First-principles data

We ran r²SCAN+rVV10 on the (12-35) surface of SbTe4 [R-3m] and found that its surface energy σ is 0.2 J/m².